DFT (r2SCAN) predicts that Hf3Pd3CuAu2In3 (Imm2) has a formation energy from the elements of -0.55 eV per atom.
DFT (r2SCAN) predicts that Zn2SnS4 (P-42m) has an elastic modulus c11 of 70.5 GPa, an elastic modulus c12 of 32.1 GPa, an elastic modulus c13 of 41.9 GPa, an elastic modulus c33 of 74.9 GPa, an elastic modulus c44 of 43.8 GPa and an elastic modulus c66 of 34.5 GPa.
DFT (r2SCAN) predicts that Bi3 Ga5 O12 (Ia-3d) has a bulk modulus of 163 GPa.
BEEF-vdW gives Al1 Bi1 O2 S1 (P4mm) a c13 of 59.87 GPa, a c33 of 136.2 GPa, a c44 of 35.89 GPa, a Poisson's ratio (Hill) of 0.292, a polycrystalline longitudinal sound velocity of 5.256 km/s and a v_t (polycrystal) of 2.849 km/s.
DFT (r2SCAN) predicts that Hf2 Zn1 Zr1 (P2/m) has an interband part of Im ε(ω) at a photon energy of 3 eV of 18 and an interband part of Im ε(ω) at a photon energy of 5 eV of 6.7.
DFT (r2SCAN) predicts that Cr1 Eu1 O6 Te1 (P-31c) has a total magnetic moment per atom of 1.00 μB per atom.
DFT (r2SCAN) gives Ba1 Nd2 S5 Zn1 (I4/mcm) (T = 300 K) a lattice thermal conductivity along the a axis within a single 100 nm grain of 1.1 W m⁻¹ K⁻¹, a b-axis lattice thermal conductivity of a single 100 nm grain of 1.1 W m⁻¹ K⁻¹ and a lattice thermal conductivity along the c axis within a single 100 nm grain of 1.1 W m⁻¹ K⁻¹.
TM gives Ga5 N6 Sc1 (Cm) (remark: doubtful: the cell isn't fully relaxed) a directionally averaged hole effective mass (harmonic mean) of 0.558 m_0 and a mixing enthalpy with respect to F-43m GaN and F-43m ScN of 39.73 meV/atom.